First-principles data

MgCoMnF6 in P-31c
functional: r2SCAN+U
shear modulus: 39.3 GPa
E-modulus: 104 GPa
Poisson's ratio: 0.32
crystallographic density Dx: 3.95 g/cm3
bulk modulus B: 93.0 GPa
A^U: 0.53

FeAl(BO3)2 in R-3, at 300 K
functional: r2SCAN+U
κph: 21 W/m-K
phonon thermal conductivity of the isotopically pure crystal: 21 W/m-K
lattice thermal conductivity at a grain size of 100 nm: 13 W/m-K
thermal diffusivity of the lattice: 7.2 mm²/s
isochoric heat capacity Cv: 2.89 MJ/(m³ K)
heat-capacity-weighted phonon–phonon linewidth in per cent of frequency: 0.79

NaAg2Te2 in P-3m1
functional: optB86b-vdW
formation energy: -0.28 eV/atom

Cu/F-terminated diamond(110) Schottky contact
functional: r²SCAN
interface energy per unit area: -2.94 J m-2